Simulation summary

[r2SCAN meta-GGA] Sr₆Mg₂₃ (100) surface (Fm3̄m, cubic), terminated by half a plane of Mg, with 4 Mg and Sr beneath: work function Φ = 3.52 eV
[r2SCAN meta-GGA] Sr2Au3Ga4Si (P-4m2), (001) surface, ending in Sr over Ga: work function Φ = 2.14 eV
[r2SCAN meta-GGA] PdPS (palladium phosphide sulfide) (P2₁3, cubic), (001) surface plane, d_slab = 14.5 Å: work function Φ = 5.30 eV
[r2SCAN meta-GGA] ScHf (001) surface (Pmma, orthorhombic): work function Φ = 3.35 eV
[HSE06 hybrid DFT] Ti₃Zn₂Ga (100) surface (Cmmm, orthorhombic), d_slab = 4.0 Å: work function Φ = 3.80 eV
[DFT (PBEsol)] Cu₂AsSe₂S (010) surface (Cmc2₁, orthorhombic), d_slab = 11.0 Å: work function Φ = 5.42 eV
[r2SCAN+rVV10] Cu₂CdSnTeSe₃ (201̄) surface (Cm, monoclinic), CdSe₂-terminated, with Sn beneath: work function Φ = 5.24 eV
[r2SCAN meta-GGA] Pt₂ZnAl₂ (101̄0) surface (P3̄m1, trigonal), PtAl-terminated, with PtAl beneath: work function Φ = 4.68 eV
[r2SCAN meta-GGA] LuFe₃ (101̄1) surface (R3̄m, rhombohedral): work function Φ = 3.27 eV
[HISS] Ba₃Ag₄Sn₂ (010) surface (C2/m, monoclinic), d_slab = 9.6 Å: work function Φ = 3.31 eV
[r2SCAN+rVV10] Y₃GaS (001) surface (Cmcm, orthorhombic), YGa-terminated, with Y beneath: work function Φ = 3.15 eV
[r2SCAN meta-GGA] Ta₃Si (101) surface (P4₂/n, tetragonal): work function Φ = 4.30 eV
[r2SCAN meta-GGA] Sc4GeS3 (I4/mmm), (101) surface, ending in ScS over ScS and ScGe: work function Φ = 2.59 eV
[r2SCAN meta-GGA] LaNi₂GeSb (101) surface (P4/nmm, tetragonal), NSP calculation: work function Φ = 3.15 eV
[r2SCAN meta-GGA] Y6Co2Zn (Immm), (101) surface, ending in half a plane of Zn over YCo: work function Φ = 3.40 eV
[DFT-LDA] Y2CuGa (P4/mmm), (110) surface, 9.7 Å film: work function Φ = 3.64 eV
[r2SCAN meta-GGA] Cr₃GeN (001) surface (P4̄2₁m, tetragonal), Ge-terminated, with 2 Cr beneath: work function Φ = 4.03 eV
[r2SCAN meta-GGA] DyAgPb (0001) surface (P6₃mc, hexagonal), terminated by half a plane of Dy, with Pb beneath: work function Φ = 2.93 eV
[r2SCAN meta-GGA] Heusler ScPt₂In (100) surface, terminated by half a plane of Pt, with ScIn beneath: work function Φ = 4.55 eV
[r2SCAN meta-GGA] Ca6Ga2O (P21/c), (010) surface, ending in Ca over Ca and Ga: work function Φ = 2.37 eV
[r2SCAN meta-GGA] Zr₅Ga₃ (101̄0) surface (P6₃/mcm, hexagonal), Ga-terminated, with Zr beneath: work function Φ = 4.65 eV
[r2SCAN meta-GGA] Ti₃Mo (105) surface (Immm, orthorhombic): work function Φ = 3.75 eV
[r2SCAN meta-GGA] LiTaO2 (P63/mmc), (10-12) surface, ending in O over Ta: work function Φ = 4.22 eV
[r2SCAN meta-GGA] BaPtZn2 (Cmcm), (112) surface: work function Φ = 2.78 eV